Computed values

When PaHBr2 in P63/mmc is calculated with r²SCAN+rVV10, the nearest neighbours (Pa–H) is 2.22 Å and the nearest neighbours (Pa–Br) is 3.02 Å.
When PdPtAgAl in P4mm is calculated with r2SCAN meta-GGA, the nearest neighbours (Pt–Al) is 2.57 Å, the nearest neighbours (Pd–Al) is 2.58 Å and the nearest neighbours (Pd–Ag) is 2.88 Å.